First-principles data

compound  symmetry  theory  result
AlCuHgMgTe4  I-4  r²SCAN  unit-cell volume (Z = 2) 492.6 Å³
W2IrCo5  Amm2  MACE-MPA-0 (machine-learned potential)  cell volume V (16 atoms) 195.2 Å³
PSY2  C2/m  optB88-vdW  volume of the conventional unit cell 176.6 Å³; number of atoms in the cell 8
C4Cl4S3  P-1  rVV10  unit-cell volume (Z = 2) 446.8 Å³
LiSn2Te3  P4/mmm  r²SCAN  cell volume (Z = 2) 354.8 Å³; volume per atom 29.57 Å³
Si  -  r²SCAN  unit cell volume (8 atoms) 161.8 Å³
CuS2Ti  R3m  r²SCAN  conventional cell volume (hexagonal axes) 196.4 Å³; number of atoms in the cell 12
F6PdTl2  Fm-3m  r²SCAN  cell volume (Z = 4) 624.0 Å³
SeSi  P1  r2SCAN+rVV10  volume of the unit cell (Z = 5) 238.4 Å³
InNb2Ti2  C2/m  PBEsol  unit cell volume 178.1 Å³; number of atoms in the cell 10
CuGaRuZn  F-43m  r²SCAN  conventional cell volume 209.1 Å³; number of atoms in the cell 16
BaSi2As2  P42mc  r2SCAN+rVV10  unit cell volume (Z = 4) 499.0 Å³
BeO6V2  I4_1/acd  PBEsol  unit cell volume (72 atoms) 1184 Å³
half-Heusler AuMgSn  -  PBE+D3  unit cell volume 273.0 Å³; number of atoms in the cell 12
LaInO  P4/nmm  PBEsol  cell volume 138.5 Å³; number of formula units Z 2; volume per atom 23.08 Å³
InLa2Pt4Si3  P-4m2  PBEsol  cell volume (10 atoms) 189.0 Å³